Calculated properties

Y2Rh2Ag [P4/mbm] | r2SCAN | cell volume per atom 20 A^3/atom
NbV2Ir [P42/mmc] | r2SCAN | DOS at the Fermi level (SOC included) 0.57 per eV per atom | cohesive energy including spin-orbit coupling 5.96 eV atom⁻¹
MgMn2Rh3 [P4/mmm] | r2SCAN | bulk modulus B0 157 GPa
Ruddlesden-Popper Sr2HfO4, N-for-O substitution (N_O), site 4c at 0 0.5 0 | r2SCAN with HSE06 band edges (remark: further charges may be stable; The perfect crystal gains by a distortion that a defect or a carrier set off in another calculation, so it is probably unstable at 0 K, and these numbers are for the undistorted form) | (0/-) charge transition level above the VBM 1.98 eV | (0/-) charge transition level below the CBM 3.29 eV
ordered FrI0.25Br0.75 [Cmmm] | r2SCAN+rVV10 | average QTAIM charge of Fr 0.84 e | average QTAIM charge of I -0.81 e | average QTAIM charge of Br -0.85 e
AgTa4S8 [P63/mmc] | r2SCAN | interband ε2 at 3 eV 6.1 | interband ε2 at 5 eV 9.5
SrCdC2N4 [R-3m], 1 + 1 superlattice | r2SCAN | cell volume per atom 15 A^3/atom
YPd15In4 [P4/mmm] | r2SCAN | ωp 3.68 eV | Fermi-surface rms average of vF 3.52 ×10⁵ m/s | resistivity–mean free path product (ρλ) 15.1 ×10⁻¹⁶ Ω m² | smallest principal plasma frequency 2.54 eV | maximum plasma frequency 4.13 eV | ρ0λ along the best axis 12.2 ×10⁻¹⁶ Ω m²